Computed values

Calculations on the scandium copper antimonide Sc2Cu2Sb in #127 with r2SCAN meta-GGA yield a convex hull distance ΔE_hull of 85 meV per atom, an energy of cohesion of 4.20 eV per atom, an electronic density of states at the Fermi level N(EF) of 0.34 per eV per atom, an unrenormalized Sommerfeld coefficient γ0 of 4.00 mJ/(mol K²), a density of 6.22 g cm⁻³ and an E_form (SOC) of -0.520 eV per atom.
Calculations on the rhodium platinum antimonide Rh2PtSb in #71 with r2SCAN meta-GGA yield a convex hull distance ΔE_hull of 89 meV per atom, an energy of cohesion of 4.98 eV per atom, an electronic density of states at the Fermi level N(EF) of 1.09 per eV per atom, an unrenormalized Sommerfeld coefficient γ0 of 10.24 mJ/(mol K²), a density of 13.86 g cm⁻³ and an E_form (SOC) of -0.187 eV per atom.
With r2SCAN meta-GGA, we obtain for BaMg9In2 in I41/amd a convex hull distance ΔE_hull of 12 meV per atom, an energy of cohesion of 2.02 eV per atom, an electronic density of states at the Fermi level N(EF) of 0.45 per eV per atom, an unrenormalized Sommerfeld coefficient γ0 of 12.8 mJ/(mol K²) and a density of 3.19 g cm⁻³.
With r2SCAN meta-GGA, we obtain for the Ta-Al compound Ta14Al in #136 a convex hull distance ΔE_hull of 31 meV per atom, an energy of cohesion of 7.70 eV per atom, an electronic density of states at the Fermi level N(EF) of 0.70 per eV per atom, an unrenormalized Sommerfeld coefficient γ0 of 24.8 mJ/(mol K²), a density of 15.59 g cm⁻³ and an E_form (SOC) of -0.044 eV per atom.